compound; symmetry; functional; result
PbH₂ (lead dihydride); Pnma, #62; PW91; volume of the conventional unit cell (12 atoms) 214.6 Å³
KAt; Fm-3m; MS-B86bl; "volume of the conventional unit cell 430.8 Å³; number of atoms in the cell 8"
ScGaO3; P63/mmc; HSE06; volume of the conventional unit cell (Z = 2) 109.8 Å³
MgZn4S4Se; R3m; PBEsol; "volume of the conventional unit cell (hexagonal axes, 30 atoms) 614.8 Å³; volume per atom 20.49 Å³"
GaP (gallium phosphide); P6₃/mmc, #194; GFN1-xTB (tight binding); "volume of the conventional unit cell 75.53 Å³; number of formula units Z 2"
Cd₄SnSe₅; I4̄, #82; HSE06; volume of the conventional unit cell (20 atoms) 614.9 Å³
NaCl-type barium oxide; -; r2SCAN; "volume of the conventional unit cell (8 atoms) 170.4 Å³; volume per atom 21.30 Å³"
Rb₆Fe₂O₅; Cm, #8; PBEsol; volume of the conventional unit cell (26 atoms) 565.6 Å³
stishovite (SiO2); P42/mnm; PBE; "volume of the conventional unit cell 48.24 Å³; number of atoms in the cell 6"
AuCu; Pm3̄m, #221; CHGNet 0.3.0 (machine-learned potential); "volume of the conventional unit cell (2 atoms) 29.80 Å³; volume per atom 14.90 Å³"
L12 Pt3Pb; Pm-3m; PW91; volume of the conventional unit cell (4 atoms) 71.48 Å³
Ag5PS4Cl2; Amm2; PBEsol; volume of the conventional unit cell (24 atoms) 492.4 Å³
Zr2RuSi3; P63/mmc; SevenNet-0 (machine-learned potential); "volume of the conventional unit cell 184.5 Å³; number of formula units Z 2; volume per atom 15.37 Å³"
PdAsSe; P2₁3, #198; r2SCAN+rVV10; "volume of the conventional unit cell 228.7 Å³; number of atoms in the cell 12"
LaRu₂Ge₂; I4/mmm, #139; r2SCAN; "volume of the conventional unit cell 188.2 Å³; number of formula units Z 2"
MgHgZnTe₃; C222, #21; SevenNet-l3i5+D3(BJ) (machine-learned potential); "volume of the conventional unit cell 769.6 Å³; number of atoms in the cell 24"
Li₈InGa₇Te₁₆; P2, #3; r2SCAN+rVV10; "volume of the conventional unit cell 953.0 Å³; number of formula units Z 1"
Ba₂CoAgN; P4/mmm, #123; PET-OMat-S (machine-learned potential); volume of the conventional unit cell (5 atoms) 122.5 Å³
Fe₄Co₃Pt; P4/mmm, #123; PBE; "volume of the conventional unit cell (8 atoms) 97.82 Å³; volume per atom 12.23 Å³"
PbCuTe₂; P4/mmm, #123; PBEsol; "volume of the conventional unit cell 107.3 Å³; number of atoms in the cell 4; volume per atom 26.81 Å³"
ICl (iodine monochloride); P2₁/c, #14; PBE+D3; "volume of the conventional unit cell 547.7 Å³; number of atoms in the cell 16"
PdCu; R-3m; SCAN; "volume of the conventional unit cell (hexagonal axes) 79.15 Å³; number of atoms in the cell 6"
MnFe; Cmmm; PET-OMat-S (machine-learned potential); "volume of the conventional unit cell 134.1 Å³; number of formula units Z 6"
KSbS₂; C2/c, #15; PBE; "volume of the conventional unit cell 498.9 Å³; number of atoms in the cell 16; volume per atom 31.18 Å³"
Cd₃Se₂Br₂; P4̄m2, #115; r2SCAN+rVV10; "volume of the conventional unit cell 211.9 Å³; number of formula units Z 1; volume per atom 30.27 Å³"
ZrTa₂W₂Cr; C2/m, #12; PBE; "volume of the conventional unit cell 209.4 Å³; number of atoms in the cell 12"
FeAlV₂O₈; P1̄, #2; r2SCAN+U; "volume of the conventional unit cell (Z = 2) 267.8 Å³; volume per atom 11.16 Å³"
fluorite hafnium oxide; -; PET-OMat-S+D3(BJ) (machine-learned potential); "volume of the conventional unit cell (12 atoms) 128.5 Å³; volume per atom 10.71 Å³"
Ni; Fm-3m; PBEsol; volume of the conventional unit cell (4 atoms) 41.49 Å³
CoN; F-43m; HSE06; volume of the conventional unit cell (Z = 4) 73.80 Å³
Cr₃Ga; Pm3̄n, #223; r2SCAN; "volume of the conventional unit cell 114.7 Å³; number of formula units Z 2; volume per atom 14.34 Å³"
YAg3; I4/mmm; r2SCAN; volume of the conventional unit cell (8 atoms) 161.1 Å³